rhombohedral Ag₆IrF₁₂ (space group R3̄); HSE06; theoretical spin-resolved band gap (one channel) 3.74 eV
Cs4KZn3F12 (space group Im-3m); HSE06; theoretical spin-resolved band gap (one channel) 7.82 eV
Ca2Ta2O6F (space group Fd-3m); HSE06; theoretical spin-resolved band gap (one channel) 5.16 eV
monoclinic NaEu₃Ti₄O₁₂ (space group Pm); HSE06; theoretical spin-resolved band gap (one channel) 3.91 eV
cubic Ba₂PdScO₆ (space group Fm3̄m); HSE06; theoretical spin-resolved band gap (one channel) 3.34 eV
Sr2MgFeO6 (space group Fm-3m); HSE06; theoretical spin-resolved band gap (one channel) 2.47 eV
trigonal K₃NaMn₂Cl₉ (space group P3̄m1); HSE06; theoretical spin-resolved band gap (one channel) 5.21 eV
trigonal PdCrIrO₆ (space group P3̄1c); HSE06; theoretical spin-resolved band gap (one channel) 1.80 eV
rhombohedral Cs₂ScW₃O₁₂ (space group R3̄m); HSE06; theoretical spin-resolved band gap (one channel) 4.12 eV
rhombohedral Rb₂Zn₃BeF₁₂ (space group R3̄m); HSE06; theoretical spin-resolved band gap (one channel) 8.04 eV
tetragonal Ba₂CeScO₆ (space group I4/m); HSE06; theoretical spin-resolved band gap (one channel) 4.54 eV
monoclinic NaMn₃V₄O₁₂ (space group C2/m); HSE06; theoretical spin-resolved band gap (one channel) 4.31 eV